| Compound | Symmetry | Case | Method | Remark | Result |
|---|---|---|---|---|---|
| film of tetragonal TiAl(101) on cubic La2Hf2O7(110) | - | - | r²SCAN+rVV10 | - | shortest distance across 1.89 Å; interface dipole 1.71 eV |
| monoclinic Y6SnP3S2 | C2/m, No. 12 | - | r²SCAN | metallic, and in good metals electrons carry most of the heat | bulk over shear modulus 1.56; longitudinal sound speed 5.67 km/s; transverse sound speed 3.33 km/s; mean sound speed 3.69 km/s; Debye temperature 384 K; minimum lattice thermal conductivity 0.84 W/(m K) |
| rhombohedral Sc3Pt4In | R-3m, No. 166 | - | r²SCAN | metallic, and in good metals electrons carry most of the heat | bulk over shear modulus 4.29; longitudinal sound speed 3.98 km/s; transverse sound speed 1.68 km/s; mean sound speed 1.90 km/s; Debye temperature 217 K; minimum lattice thermal conductivity 0.60 W/(m K) |
| rhombohedral strontium nitride bromide | R3m, No. 160 | - | PET-OMat-S (machine-learned potential) | - | shear modulus (Hill average) 23.97 GPa; Young's modulus (Hill average) 60.45 GPa; elastic constant C11 81.77 GPa; elastic constant C12 27.33 GPa; elastic constant C13 17.99 GPa; elastic constant C33 89.42 GPa |
| β-K2Hg3Ge2S8 | - | - | r²SCAN + SOC | - | undoped carriers of each sign (900 K) 9.9e+14 per cm³ |
| monoclinic Cu2HgIn2S5(0 1 0) slab | Cm, No. 8 | t_film = 7.9 Å | TM | doubtful: it includes the strain energy of another functional's geometry | surface energy 0.45 J/m2 |
| rhombohedral NaBiHf2O6 | R3, No. 146 | uniaxial strain ε = +2% along [11-20] | r²SCAN | - | mean transverse strain -0.530 % |
| Co2VSi | P4/mmm | - | r²SCAN | - | electrons per atom (filled shells, Co 3d) 8.0; band centre from the Fermi level (filled shells, Co 3d) -2.53 eV; electrons per atom (filled shells, V 3d) 3.9; band centre from the Fermi level (filled shells, V 3d) -2.08 eV; electrons per atom (filled shells, Si 3p) 3.0; band centre from the Fermi level (filled shells, Si 3p) -5.98 eV |